Na2UF8 in I4/mmm, Na-site vacancy (V_Na) by r2SCAN with HSE06 band edges => (1+/0) charge transition level below the CBM 4.18 eV, (0/1−) charge transition level above the VBM 1.42 eV, (0/1−) charge transition level below the CBM 3.25 eV
dolomite (calcium magnesium dicarbonate), Ca self-interstitial (Ca_i) by r2SCAN with HSE06 band edges (remark: further charges may be stable) => (2+/1+) charge transition level below the CBM 3.21 eV, (1+/0) charge transition level above the VBM 4.64 eV, (1+/0) charge transition level below the CBM 2.58 eV
Cd3(AsO4)2 in P21/c, In on Cd's site, site 4e at 0.05 0.12 0.16 by r2SCAN with HSE06 band edges => (1+/0) charge transition level below the CBM 0.04 eV
SrSc2O4 in Pnma, N on O's site, site 4c at 0.29 0.25 0.84 by r2SCAN with HSE06 band edges => (3+/2+) charge transition level below the CBM 4.73 eV, (2+/1+) charge transition level below the CBM 4.67 eV, (1+/0) charge transition level above the VBM 0.96 eV, (1+/0) charge transition level below the CBM 4.20 eV
Sr3TeS2 in Immm, substitutional F on the S site (F_S) by r2SCAN+rVV10 with HSE06 band edges => (1+/0) charge transition level below the CBM 0.04 eV
Ba2SrSeO6 in Fm-3m, Sr-site vacancy (V_Sr) by HSE => (2+/1+) charge transition level below the CBM 3.70 eV
B-tantalum(V) oxide in C2/c, Fe interstitial (Fe_i) by HSE (remark: further charges may be stable) => (4+/3+) charge transition level below the CBM 4.48 eV, (1+/0) charge transition level above the VBM 4.40 eV, (1+/0) charge transition level below the CBM 0.30 eV
InAl2Sb3 in Cc, Sb antisite on the In site (Sb_In) by DD-RSH-CAM (remark: further charges may be stable) => (2+/1+) charge transition level below the CBM 1.14 eV, (1+/0) charge transition level above the VBM 0.89 eV, (1+/0) charge transition level below the CBM 0.78 eV
MgCd3O4 in Pmmm, substitutional In on the Cd site (In_Cd), on the 2t position at 0.5, 0.5, 0.24 by r2SCAN with HSE06 band edges (remark: further charges may be stable; Its formation energy is below zero at every Fermi level, so either the crystal takes up this defect in bulk, or a competing phase that would limit it isn't listed) => (1+/0) charge transition level below the CBM 0.00 eV
BaY2Si2O7F2 in P-1, substitutional vanadium on the Y site by DD-RSH-CAM => (2+/1+) charge transition level below the CBM 8.61 eV, (1+/0) charge transition level above the VBM 2.63 eV, (1+/0) charge transition level below the CBM 6.41 eV, (0/1−) charge transition level above the VBM 5.17 eV, (0/1−) charge transition level below the CBM 3.87 eV
Ba2OTe in P4/nmm, F on O's site by r2SCAN+rVV10 with HSE06 band edges (remark: further charges may be stable) => (1+/0) charge transition level below the CBM 0.02 eV
Zr3SiO8 in I-42m, O self-interstitial (O_i) by HSE => (2+/1+) charge transition level below the CBM 5.62 eV, (1+/0) charge transition level above the VBM 1.11 eV, (1+/0) charge transition level below the CBM 4.54 eV, (0/2−) charge transition level above the VBM 2.59 eV, (0/2−) charge transition level below the CBM 3.07 eV